Calculated properties

We ran r2SCAN+rVV10 on NaBiO2 (C2/c) and found that its highest hole effective mass in any crystal direction is 2.77 m_e, its energy separation to the next band at the valence band maximum is 0.67 eV, its minimum energy separation to the next conduction band for states near the CBM is 1.55 eV, its minimum VB1–VB2 splitting over states near the VBM is 0.63 eV and its larger of the average electron and hole effective masses is 0.78 m_e.